Simulation summary

compound & space group & system & method & remark & result \\
\hline
Sc$_3$PtGa$_5$ & P$\bar{6}$2m & - & r2SCAN & - & ħω_ph at 50% of cumulative ρ(77 K) 17 meV \\
CaBiTaO$_5$ & Pbca & - & HSE06 & - & calculated bandgap energy 4.33 eV \\
CuAlSnS4 & Imma & - & r2SCAN & - & average Bader volume of Cu 14.4 Å3; average Bader volume of Al 4.8 Å3; average Bader volume of Sn 14.3 Å3; average Bader volume of S 24.8 Å3 \\
NiFeCrO$_4$ & P2$_1$ & - & r2SCAN+U & - & electron occupation of the 3d subshell per nickel atom 8.1; centre of gravity of the occupied Ni 3d states with respect to the top of the valence band -3.54 eV; electron occupation of the 3d subshell per iron atom 5.6; centre of gravity of the occupied Fe 3d states with respect to the top of the valence band -6.20 eV; electron occupation of the 3d subshell per chromium atom 4.1; centre of gravity of the occupied Cr 3d states with respect to the top of the valence band -2.22 eV \\
ReTeS & F$\bar{4}$3m & - & HSE06 + SOC & - & S$_{undoped}$(300 K) 128 μV/K; S$_{undoped}$(600 K) 198 μV/K; S$_{undoped}$(900 K) 221 μV/K \\
Ba$_2$Ti$_3$O$_8$ (31$\bar{1}$) & C2/m & terminated by O over O and Ti & r2SCAN & - & mean of the two principal surface stresses (tension positive) 0.5 N/m \\
BeCdSnSiP4 & I-4 & - & r2SCAN & - & E$_f$ -0.23 eV atom⁻¹ \\
ScCrF$_6$ (100) & Fm$\bar{3}$m & terminated by F over ScCrF$_4$, from the bulk band edges & r2SCAN+U & - & surface ionization potential (IP) 8.97 eV \\
CrCo$_8$ & I4/mmm & - & r2SCAN & - & electronic density of states near the Fermi level (within about 0.2 eV) 0.779 states/eV per atom; spin polarization near the Fermi level -14.73 %; largest single-site spin moment (m$_{max}$) 2.769 μ_B \\
Y$_{11}$In$_6$Ge$_4$ & I4/mmm & - & r2SCAN & - & first-neighbor distance r(Y–Ge) 2.82 Å; In–In nearest-neighbor distance 2.95 Å; first-neighbor distance r(Y–In) 3.08 Å \\
Ba$_3$Ge$_2$N$_2$ & P2$_1$/m & - & r2SCAN+rVV10 & - & K$_0$ 47 GPa \\
Sr$_6$CaZr(BO$_3$)$_6$ & R$\bar{3}$ & Ho$_\text{Ca}$, in the growth that favours it most & r2SCAN with HSE06 band edges & further charges may be stable & ΔE$_f$(q = +1) with the Fermi energy at the VBM -3.79 eV; ΔE$_f$(q = 0) with the Fermi energy at the VBM 0.78 eV \\
Ta$_3$Nb$_3$Pd$_2$ & C2/m & - & r2SCAN & - & Ta 5d partial density of states at the Fermi level per eV per Ta atom 0.84; Nb 4d partial density of states at the Fermi level per eV per Nb atom 0.89; Pd 4d partial density of states at the Fermi level per eV per Pd atom 0.34 \\
FeV$_2$S$_4$ & P1 & - & r2SCAN & - & average electron effective mass 3.40 m₀ \\
Zn$_2$V$_3$MnO$_8$ & R$\bar{3}$m & +1.5% biaxial strain in the (0001) plane, other dimensions held & HSE06 & - & calculated bandgap energy 0.00 eV \\
TaNbPd$_{10}$Ag$_4$ & Cmmm & - & HSE06 & - & atomic volume 15.7 A^3/atom \\
ZnSnGeO5 & C2/c & - & vdW-DF-cx & doubtful: it includes the strain energy of another functional's geometry & E$_f$ -1.66 eV atom⁻¹ \\
Ca-terminated CaTiO$_3$(010) (orthorhombic perovskite structure)–Au(111) interface & - & - & r2SCAN+rVV10 & - & metal–substrate distance 2.57 Å \\
Ba2OsN4 & P21/m & - & r2SCAN & - & energy above the convex hull 28 meV atom⁻¹; energy of cohesion 5.13 eV atom⁻¹; theoretical density 6.20 g/cm3; formation energy with SOC -0.651 eV atom⁻¹ \\
Cs2Tl3Bi & C2/c & - & r2SCAN & - & plasma frequency ω$_p$ 2.15 eV; root-mean-square Fermi velocity 4.40 ×10⁵ m/s; figure of merit ρ$_{0λ}$ 53.7 ×10⁻¹⁶ Ω m²; lowest plasma frequency ω$_p$ 0.47 eV; ω$_p$,max 3.59 eV; ρ$_{0λ}$ along the best axis 20.3 ×10⁻¹⁶ Ω m² \\
PbSn$_2$ZnTe$_4$ & P4mm & at 4 GPa & HSE06 & - & calculated bandgap energy 0.00 eV \\
2H-YCuO2 & P63/mmc & -1.2% biaxial strain in the (10-10) plane & PBEsol & - & energy relative to the unstrained structure 4.082 meV atom⁻¹; mean in-plane normal stress in the tension-positive convention -3.262 GPa \\
RbTiP$_2$O$_7$ & P2$_1$/c & - & r2SCAN+U & - & 300 K effective density of valence-band states N$_V$ 7.5e+20 cm^-3; energy offset ΔE to the next same-spin valence band 0.00 eV; separation of the valence-band edges of the two spin channels 2.54 eV \\
Ca$_2$VO$_4$ & I$\bar{4}$2d & - & r2SCAN+U & - & rms displacement of Ca along c at 298 K 0.087 Å; rms thermal displacement of Ca atoms normal to the c axis at 298 K 0.092 Å; rms displacement of V along c at 298 K 0.097 Å; rms thermal displacement of V atoms normal to the c axis at 298 K 0.080 Å; rms displacement of O along c at 298 K 0.102 Å; rms thermal displacement of O atoms normal to the c axis at 298 K 0.096 Å \\